When NiMg2CuO4 (No. 140) is calculated with r2SCAN+U, the cell volume is 297.0 Å³ and the number of atoms in the cell is 32.
We ran hybrid DFT (HSE06) on Ti4CO (No. 10) and found that its unit cell volume (6 atoms) is 74.23 Å³.
When W2CoRu5 (I4/mmm) is calculated with hybrid DFT (HSE06), the volume of the unit cell (16 atoms) is 215.3 Å³ and the volume per atom is 13.46 Å³.
We ran DFT (PBEsol) on Ni4CaO8 (No. 166) and found that its unit cell volume (hexagonal axes) is 456.8 Å³ and its number of formula units Z is 3.
When parascandolaite (MgKF3) is calculated with MACE-MPA-0+D3(BJ) (machine-learned potential), the cell volume (Z = 1) is 64.52 Å³.
When In2Si2O7 (No. 227) is calculated with PBE+SOC, the unit cell volume (Z = 8) is 867.6 Å³ and the volume per atom is 9.859 Å³.
When ordered Mg0.75Hg0.25Te (No. 215) is calculated with DFT (r2SCAN), the volume of the conventional unit cell (8 atoms) is 273.2 Å³.
When LaHf2Ni (P4/mmm) is calculated with DFT (PBEsol), the unit cell volume is 82.30 Å³ and the number of formula units Z is 1.
When Ca3Ga3Sn2GeH3 (R3) is calculated with PET-OMAD-S (machine-learned potential), the unit cell volume (hexagonal axes) is 670.6 Å³ and the number of atoms in the cell is 36.
When Al2TiLa3O9 (No. 65) is calculated with MACE-MPA-0 (machine-learned potential), the unit cell volume is 345.4 Å³, the number of formula units Z is 2 and the volume per atom is 11.51 Å³.
When Ga4SbAs3 (Cm) is calculated with DFT (r2SCAN), the volume of the conventional unit cell is 387.7 Å³, the number of atoms in the cell is 16 and the volume per atom is 24.23 Å³.
We ran DFT (r2SCAN) on SnGeSi6 (No. 6) and found that its unit cell volume is 176.3 Å³ and its number of formula units Z is 1.
When IrB3 (No. 194) is calculated with DFT (r2SCAN), the cell volume is 68.24 Å³ and the number of formula units Z is 2.
When Li3PS2Se2 (No. 42) is calculated with DFT (PBE), the volume of the unit cell (32 atoms) is 698.2 Å³.
When Al5GaAg3 (No. 156) is calculated with revTPSS, the unit-cell volume (9 atoms) is 146.3 Å³ and the volume per atom is 16.26 Å³.
We ran DFT (r2SCAN) on Au2U (No. 65) and found that its volume of the conventional unit cell (Z = 2) is 124.4 Å³ and its volume per atom is 20.73 Å³.
We ran HSEsol on Pd3Fe8Co (No. 10) and found that its unit-cell volume is 157.0 Å³ and its number of formula units Z is 1.
We ran r2SCAN+rVV10 on ScO2H (No. 186) and found that its unit cell volume is 83.28 Å³, its number of atoms in the cell is 8 and its volume per atom is 10.41 Å³.
When AlCuPt (No. 216) is calculated with rSCAN, the unit cell volume is 186.8 Å³ and the number of atoms in the cell is 12.
We ran DFT (r2SCAN) on Ca2AlTaO6 (C2/m) and found that its unit cell volume (20 atoms) is 222.0 Å³.
We ran DFT (r2SCAN) on BeRbCl3 (No. 36) and found that its unit-cell volume (20 atoms) is 541.7 Å³.
We ran r2SCAN+rVV10 on OsAg3I2Br6 (No. 12) and found that its volume of the unit cell (Z = 2) is 676.8 Å³.
We ran SOGGA11 on Ga3La2Ge (No. 25) and found that its unit-cell volume is 145.6 Å³ and its number of atoms in the cell is 6.
We ran MACE-MPA-0 (machine-learned potential) on Au8TaSc (No. 83) and found that its conventional cell volume is 178.1 Å³ and its number of formula units Z is 1.
We ran DFT (PBEsol) on Rb4Ge(P2Se6)2 (Pca21) and found that its volume of the conventional unit cell (Z = 4) is 2500 Å³.
We ran DFT (r2SCAN) on simple cubic Bi and found that its unit cell volume is 34.52 Å³ and its number of atoms in the cell is 1.
When Zr3Co3Ge2Si (P-62m) is calculated with DFT (PBEsol), the volume of the conventional unit cell (Z = 1) is 133.0 Å³ and the volume per atom is 14.78 Å³.
We ran DFT (r2SCAN) on Zn7Rh2Ba3 (No. 139) and found that its conventional cell volume is 630.2 Å³ and its number of formula units Z is 2.
When V3N (R-3c) is calculated with DFT (r2SCAN), the volume of the conventional unit cell (hexagonal axes, Z = 6) is 270.2 Å³ and the volume per atom is 11.26 Å³.
We ran DFT (PBE) on Hf2Ti3N5 (I4/mmm) and found that its conventional cell volume is 211.3 Å³ and its number of formula units Z is 2.
We ran DFT (PBEsol) on ThRhH6 (R-3m) and found that its unit cell volume (hexagonal axes, Z = 3) is 197.8 Å³ and its volume per atom is 8.240 Å³.
When Ti3Ta2Al15 (I4/mmm) is calculated with DFT (PBE), the unit cell volume (40 atoms) is 637.6 Å³.